1. C8H13ClN2O4Pd (P2_1/m): r2SCAN+rVV10 shifted to the HSE06 gap index of refraction at 589 nm for light polarized 46° from the c-axis 1.57, n (E ∥ b, λ = 589 nm) 1.70, refractive index at 589 nm in a direction 39° from the a axis 1.76
2. Rb6BrCl2F3 (C2/m): r2SCAN+rVV10 shifted to the HSE06 gap n (E ∥ b, λ = 589 nm) 1.55, refractive index at 589 nm in a direction 49° from the a axis 1.55, index of refraction at 589 nm for light polarized 34° from the c-axis 1.57
3. KAlVBr6 (P-31c): r2SCAN+U+rVV10 shifted to the HSE06 gap refractive index for 589 nm light polarised normal to the c axis 1.88, n_c(589 nm) 1.83
4. VO(SeO3)·H2O (P-1): r2SCAN+U+rVV10 shifted to the HSE06 gap refractive index at 589 nm in a direction 43° from the a axis 1.84, index of refraction at 589 nm for light polarized 33° from the c-axis 1.91, RI at 589 nm (vibration direction 22° from b) 2.05